First-principles data

At the r²SCAN+rVV10 level, Rb<sub>2</sub>K<sub>3</sub>AuP<sub>2</sub> (P6<sub>3</sub>/mmc) shows a P 3p orbital occupancy per atom of 4.6 and a centre of gravity of the occupied P 3p states with respect to the top of the valence band of -1.19 eV.
According to HSEsol, Ca<sub>3</sub>BN<sub>3</sub> (P4/mmm) has a softest optical mode frequency at q = 0 (negative if unstable) of 108.6 cm⁻¹.
According to HSE12, a Pd<sub>3</sub>Te<sub>2</sub>(010) slab (Ibam) (d<sub>slab</sub> = 21.9 Å) (remark: doubtful: it includes the strain energy of another functional's geometry) has a specific surface energy of 0.4 J m⁻².
At the r2SCAN level, Zn<sub>2</sub>WMoN<sub>4</sub> (P-6m2) shows a Kurtz–Perry effective second-harmonic generation coefficient d<sub>KP</sub> of 4.66 pm/V, a max. d<sub>SHG</sub> (all polarizations parallel) of 6.75 pm/V and a Miller's ratio of 0.003 pm/V.